First-principles data

Crystal & Symmetry & Functional & Remark & Result \\
\hline
Sn$_{2}$Al$_{3}$NiY$_{3}$ & #189 & r2SCAN & - & elastic stiffness C11 120 GPa; elastic stiffness C12 53.5 GPa; elastic stiffness C13 53.8 GPa; elastic stiffness C33 159 GPa; elastic stiffness C44 76.3 GPa \\
SrPt3In2 & P6/mmm & r2SCAN & - & elastic stiffness C11 177 GPa; elastic stiffness C12 63.0 GPa; elastic stiffness C13 90.8 GPa; elastic stiffness C33 265 GPa; elastic stiffness C44 53.4 GPa \\
Sr$_{2}$ZnSe$_{3}$O$_{9}$ & #2 & r2SCAN & - & elastic stiffness C24 6.3 GPa; elastic stiffness C25 -0.2 GPa; elastic stiffness C26 3.1 GPa; elastic stiffness C34 5.4 GPa; elastic stiffness C35 1.4 GPa; elastic stiffness C36 -4.2 GPa \\
AlTa$_{3}$C & #63 & r2SCAN & - & elastic stiffness C44 113 GPa; elastic stiffness C55 125 GPa; elastic stiffness C66 175 GPa \\
La2Br5 & P21/m & r2SCAN+rVV10 & - & elastic stiffness C46 -2.9 GPa \\
GaSe$_{2}$ & #6 & r2SCAN+rVV10 & - & elastic stiffness C44 1.8 GPa; elastic stiffness C55 16.2 GPa; elastic stiffness C66 5.4 GPa; elastic stiffness C15 1.3 GPa; elastic stiffness C25 -2.0 GPa; elastic stiffness C35 -3.4 GPa \\
Mn$_{2}$Ho & #227 & r2SCAN & - & elastic stiffness C11 116 GPa; elastic stiffness C12 28.4 GPa; elastic stiffness C44 49.5 GPa \\
Fe$_{2}$Cr$_{2}$Y & #139 & r2SCAN & - & elastic stiffness C11 134 GPa; elastic stiffness C12 42.4 GPa; elastic stiffness C13 41.4 GPa; elastic stiffness C33 127 GPa; elastic stiffness C44 54.3 GPa; elastic stiffness C66 69.9 GPa \\
InBr$_{2}$ & #52 & r2SCAN+rVV10 & - & elastic stiffness C11 27.8 GPa; elastic stiffness C12 12.4 GPa; elastic stiffness C13 11.6 GPa; elastic stiffness C22 21.2 GPa; elastic stiffness C23 9.4 GPa; elastic stiffness C33 25.8 GPa \\
TiCaO$_{3}$ & #148 & r2SCAN & - & elastic stiffness C15 24.3 GPa \\
PtNiY$_{2}$Si$_{4}$ & #38 & r2SCAN & - & elastic stiffness C11 207 GPa; elastic stiffness C12 70.9 GPa; elastic stiffness C13 121 GPa; elastic stiffness C22 190 GPa; elastic stiffness C23 109 GPa; elastic stiffness C33 211 GPa \\
WUB$_{4}$ & #55 & r2SCAN & - & elastic stiffness C44 233 GPa; elastic stiffness C55 235 GPa; elastic stiffness C66 243 GPa \\
Tb2CoGe2 & C2/m, #12 & r2SCAN & - & elastic stiffness C11 158 GPa; elastic stiffness C12 55.4 GPa; elastic stiffness C13 33.0 GPa; elastic stiffness C22 179 GPa; elastic stiffness C23 68.8 GPa; elastic stiffness C33 163 GPa \\
Ca2Cu2SbAs & P-6m2 & r2SCAN & - & elastic stiffness C11 158 GPa; elastic stiffness C12 50.9 GPa; elastic stiffness C13 28.2 GPa; elastic stiffness C33 80.0 GPa; elastic stiffness C44 33.6 GPa \\
MoBa$_{2}$O$_{3}$F$_{4}$ & #9 & r2SCAN & - & elastic stiffness C46 2.7 GPa \\
Ga$_{3}$AuPt$_{2}$Mg$_{3}$ & #189 & r2SCAN & - & elastic stiffness C11 179 GPa; elastic stiffness C12 90.7 GPa; elastic stiffness C13 87.5 GPa; elastic stiffness C33 84.1 GPa; elastic stiffness C44 50.9 GPa \\
Co$_{3}$Mg$_{2}$Sb & #166 & r2SCAN & - & elastic stiffness C11 195 GPa; elastic stiffness C12 68.8 GPa; elastic stiffness C13 53.5 GPa; elastic stiffness C33 202 GPa; elastic stiffness C44 57.6 GPa; elastic stiffness C14 12.4 GPa \\
GaCu$_{3}$La$_{2}$ & #69 & r2SCAN & elastically unstable & elastic stiffness C44 14.4 GPa; elastic stiffness C55 5.1 GPa; elastic stiffness C66 -4.3 GPa \\
SnIn$_{2}$Zn$_{2}$ & #10 & r2SCAN & elastically unstable & elastic stiffness C46 -2.1 GPa \\
Co$_{2}$MoNb$_{2}$Ta & #42 & r2SCAN & - & elastic stiffness C44 89.3 GPa; elastic stiffness C55 83.0 GPa; elastic stiffness C66 87.6 GPa \\
PrPd3S4 & Pm-3n, #223 & r2SCAN & - & elastic stiffness C11 158 GPa; elastic stiffness C12 87.5 GPa; elastic stiffness C44 34.7 GPa \\
RhNiY$_{2}$B$_{2}$N$_{2}$ & #115 & r2SCAN & - & elastic stiffness C11 288 GPa; elastic stiffness C12 151 GPa; elastic stiffness C13 136 GPa; elastic stiffness C33 383 GPa; elastic stiffness C44 107 GPa; elastic stiffness C66 148 GPa \\
Al$_{16}$Pd$_{3}$Y$_{4}$ & #123 & r2SCAN & - & elastic stiffness C11 177 GPa; elastic stiffness C12 62.4 GPa; elastic stiffness C13 49.4 GPa; elastic stiffness C33 195 GPa; elastic stiffness C44 55.5 GPa; elastic stiffness C66 86.4 GPa \\
C$_{5}$H$_{13}$ClN$_{2}$O$_{2}$ & #4 & r2SCAN+rVV10 & - & elastic stiffness C44 11.2 GPa; elastic stiffness C55 7.1 GPa; elastic stiffness C66 10.4 GPa; elastic stiffness C15 -1.9 GPa; elastic stiffness C25 1.5 GPa; elastic stiffness C35 -1.7 GPa \\
In$_{2}$AgTi & #123 & r2SCAN & - & elastic stiffness C11 151 GPa; elastic stiffness C12 52.2 GPa; elastic stiffness C13 75.8 GPa; elastic stiffness C33 112 GPa; elastic stiffness C44 46.8 GPa; elastic stiffness C66 42.5 GPa \\
Sc2O2S & P63/mmc & r2SCAN & - & elastic stiffness C11 241 GPa; elastic stiffness C12 114 GPa; elastic stiffness C13 96.2 GPa; elastic stiffness C33 260 GPa; elastic stiffness C44 85.0 GPa \\
Sc$_{3}$PdAg$_{3}$O$_{8}$ & #12 & r2SCAN & - & elastic stiffness C44 8.1 GPa; elastic stiffness C55 7.2 GPa; elastic stiffness C66 67.7 GPa; elastic stiffness C15 -9.4 GPa; elastic stiffness C25 -6.3 GPa; elastic stiffness C35 -24.1 GPa \\
FeCo3Al2 & P4/mmm & r2SCAN & - & elastic stiffness C11 318 GPa; elastic stiffness C12 120 GPa; elastic stiffness C13 135 GPa; elastic stiffness C33 289 GPa; elastic stiffness C44 155 GPa; elastic stiffness C66 158 GPa \\
CoFeCaC$_{2}$ & #119 & r2SCAN & - & elastic stiffness C11 353 GPa; elastic stiffness C12 110 GPa; elastic stiffness C13 60.3 GPa; elastic stiffness C33 195 GPa; elastic stiffness C44 35.4 GPa; elastic stiffness C66 189 GPa \\
Sr2AuGa3 & Pmm2 & r2SCAN & - & elastic stiffness C11 51.9 GPa; elastic stiffness C12 34.1 GPa; elastic stiffness C13 33.8 GPa; elastic stiffness C22 107 GPa; elastic stiffness C23 32.3 GPa; elastic stiffness C33 113 GPa \\
SnNa$_{4}$O$_{4}$ & #2 & r2SCAN & - & elastic stiffness C24 3.2 GPa; elastic stiffness C25 0.0 GPa; elastic stiffness C26 0.0 GPa; elastic stiffness C34 2.9 GPa; elastic stiffness C35 -6.0 GPa; elastic stiffness C36 2.0 GPa \\
Ca$_{4}$PBr$_{5}$ & #12 & r2SCAN+rVV10 & - & elastic stiffness C46 -2.0 GPa \\